Simulation summary

Calculations on tetragonal Hg4Se2STe (I-42m, No. 121) with PBEsol+D3(BJ) (remark: doubtful: it includes the strain energy of another functional's geometry) yield a ΔHf of -0.1 eV atom⁻¹.

Calculations on trigonal Y2C (P-3m1, No. 164) with LDA (remark: doubtful: it includes the strain energy of another functional's geometry) yield a ΔE (vs. R-3m phase) of 20.50 meV per atom.

Calculations on cubic TiMnRhGe (F-43m, No. 216) (temp. 600 K) with r2SCAN yield a 100 × F_cubic/F_harmonic at classical thermal displacements of 16, a % of heat-carrying phonon scattering from 4ph processes of 13 and an off-diagonal contribution to lattice thermal conductivity in percent of 1.

With r2SCAN, we obtain for cubic Ta4Fe2N (Fd-3m, No. 227) a modulus of rigidity of 134 GPa, an E of 338 GPa, a Poisson's ratio of 0.27, a crystallographic density Dx of 14.4 g/cm^3, a K of 241 GPa and an AU of 0.02.

With r²SCAN+rVV10, we obtain for MnCN2 (R-3m) a magnetic moment per atom of 0.0 μB/atom.

With r²SCAN with HSE06 band edges, we obtain for interstitial S in Mg3SeS2 (Immm) a ZPL (e⁻ capture at q = +1) of 2.60 eV, a Franck–Condon shift for electron capture at charge +1 of 0.61 eV, a peak photon energy emitted if electron capture by the +1 charge state is radiative of 1.98 eV and an emission linewidth at 300 K for electron capture by the +1 charge state of 0.45 eV.

With r2SCAN, we obtain for the (110) surface of monoclinic Ag2CdSnSe2S2 (C2, No. 5) a specific surface energy of 0.3 J/m².

With optB88-vdW, we obtain for Pt5Au (P4/mmm) a density of states within about 0.2 eV of the Fermi energy of 1.585 states/eV per atom.

Calculations on trigonal LuZr3In2 (P-3m1, No. 164) (cell parameters taken from HfZr3In2) with HSE06 yield a wavenumber of the lowest-lying optical phonon at the Brillouin zone centre (negative if imaginary) of 75.52 cm⁻¹.

With r²SCAN+rVV10, we obtain for monoclinic Ag2Sn2Te3 (P21/c, No. 14) (remark: only rough, in a semimetal) a second-highest principal plasma energy divided by the highest of 0.91.

With r2SCAN, we obtain for needle-like SrHfSe3 (Pnma) a K0 of 64 GPa.

With HSE06, we obtain for MnPdSeS3 (Cm) (on the lattice of MnNiSeS3) a computed band gap of 0.0 eV.

Calculations on orthorhombic Al3Si5N9O (Pbcm, No. 57) with PBEsol yield a volume of 10 Å^3/atom.

With r2SCAN, we obtain for In5AlN6 (P31m) a wavenumber of the lowest-lying optical phonon at the Brillouin zone centre (negative if imaginary) of 96.50 cm⁻¹, a direction-averaged lattice contribution to the thermal conductivity at 300 K of 52.04 W m⁻¹ K⁻¹, a lattice contribution to the thermal conductivity normal to the c axis at 300 K of 49.79 W m⁻¹ K⁻¹, a lattice thermal conductivity κL along c at 300 K of 56.55 W m⁻¹ K⁻¹ and an average κL at 300 K (isotopically pure) of 52.35 W m⁻¹ K⁻¹.

Calculations on In7Bi3 (Cmmm) with r²SCAN+rVV10 yield an average In Bader charge of 0.10 e and an average Bi Bader charge of -0.24 e.

Calculations on orthorhombic Y7Pd2Te2 (Imm2, No. 44) with r2SCAN yield a 4d-projected local density of states at the Fermi level per eV per yttrium atom of 0.92, a 4d-projected local density of states at the Fermi level per eV per palladium atom of 0.12, a 5s-projected local density of states at the Fermi level per eV per tellurium atom of 0.010 and a 5p-projected local density of states at the Fermi level per eV per tellurium atom of 0.057.

Calculations on Heusler Cu2HfAl (Fm-3m, No. 225) with r²SCAN+rVV10 yield an interfacial adhesion work with MgO(001) computed using r2SCAN+rVV10 of 1.55 J/m².

Calculations on W2Te3Se (P-6m2) with r²SCAN+rVV10 yield a ΔHf of -0.2 eV atom⁻¹.

Calculations on the (110) surface of L10 FeNi (P4/mmm) (5.2 Å film) with PBEsol yield a specific surface energy of 2.7 J/m².

With HSE06+BSE, we obtain for the (0001) surface of hexagonal In2Se (P63/mmc, No. 194) (5.6 Å slab) an Eb^exc of the direct-exciton ground state of 0.538 eV.

Calculations on tetragonal RuCuGa2 (P4/mmm, No. 123) (cell parameters taken from RuIrGa2) with PBEsol yield a density of states within about 0.2 eV of the Fermi energy of 0.486 states/eV per atom, an average band velocity magnitude at EF of 5.436 10⁵ m/s, an intraband plasma frequency ωp (isotropic average) of 6.013 eV, a free-carrier plasma energy in the ab plane of 6.383 eV, an intraband plasma frequency ωp (E ∥ c) of 5.196 eV and a (ρλ)_avg over directions of 9.362 10⁻¹⁶ Ω m².

With r²SCAN+rVV10 with HSE06 band edges, we obtain for interstitial H in TiSnO3 (P21/m) (remark: further charges may be stable) a zero-phonon line energy E_ZPL for capture of a hole by the defect with charge 0 of 2.16 eV, a reorganisation energy λ for hole capture by a centre of charge 0 of 0.75 eV, an average phonon energy ⟨ħω⟩ for hole trapping at a defect of charge 0 of 76 meV, a lower-bound Huang-Rhys factor for capture of a hole by the defect with charge 0 of 9.9, a classical nonradiative hole-trapping barrier (defect charge 0 before capture) of 0.66 eV and an Eem (radiative h⁺ capture, initial charge 0) of 1.41 eV.

With GFN1-xTB (tight binding), we obtain for PbBi2Te2Se2 (P2/m) (+3% uniaxial strain along [100]) an energy relative to the unstrained structure of 2.659 meV per atom and a uniaxial stress σ (positive in tension) of 1.032 GPa.

With r²SCAN+rVV10, we obtain for the 121Sb Mössbauer resonance in orthorhombic ZnSb (Pbca, No. 61) a chemical isomer shift of antimony with respect to InSb of 0.10 mm/s, a Mössbauer quadrupole coupling of antimony of -12.18 mm/s, an EFG tensor eigenvalue Vzz for Sb of 27.8 ×10²¹ V/m² and a Sb quadrupolar asymmetry parameter ηQ of 0.60.

With r²SCAN+U, we obtain for cubic K4PbNp3O12 (Im-3m, No. 229) an EFG tensor eigenvalue Vzz for K of 1.10 ×10²¹ V/m², a K quadrupolar asymmetry parameter ηQ of 0.00, a magnitude of the K quadrupole coupling constant of 1.60 MHz, a highest K NQR frequency of 0.799 MHz and an EFG tensor eigenvalue Vzz for Pb of 0.00 ×10²¹ V/m².

Calculations on monoclinic LiSrCuSiS4 (Pc, No. 7) with r²SCAN, of the electrons alone, at long wavelengths yield a birefringence δ of 0.030 and an index of refraction of 2.229.

Calculations on monoclinic Ca2AuSn2 (C2/m, No. 12) with r2SCAN yield a second-order elastic constant C46 of 3.4 GPa.

Calculations on In2Sn2O5 (P-3m1) with r²SCAN+rVV10 yield a crystallographic density Dx of 7.02 g/cm^3, a formation energy with respect to competing phases of 291 meV per atom, a crystal binding energy relative to isolated atoms of 4.36 eV atom⁻¹ and a density of states at the Fermi level of 0.07 per eV per atom.

Calculations on orthorhombic Y6Ru5Cu (Immm, No. 71) with r2SCAN yield an EFG tensor eigenvalue Vzz for Cu of 1.04 ×10²¹ V/m², a Cu quadrupolar asymmetry parameter ηQ of 0.14, a magnitude of the Cu quadrupole coupling constant of 5.55 MHz and a highest Cu NQR frequency of 2.78 MHz.

With r²SCAN+rVV10, we obtain for cubic PdSb2(110) grown on orthorhombic MgB7(011) (remark: this method failed a lab check: work of separation) a work of separation (WoS) of 2.21 J/m².

With r2SCAN, we obtain for orthorhombic CaNiPt (Imma, No. 74) an interband imaginary permittivity ε″ at 0.5 eV of 57, an interband imaginary permittivity ε″ at 0.75 eV of 39, an interband imaginary permittivity ε″ at 1 eV of 45, an interband imaginary permittivity ε″ at 1.25 eV of 38, an interband imaginary permittivity ε″ at 1.5 eV of 21 and an interband imaginary permittivity ε″ at 2 eV of 16.

With r²SCAN + SOC, we obtain for C18H28FeN14O2Se2 (P-1) a valence-band spin splitting Δv of 0.00 meV, a linear spin-splitting coefficient for holes of 0.00 eV Å, a conduction band spin-splitting energy of 0.00 meV and a linear spin-splitting coefficient of the conduction band of 0.00 eV Å.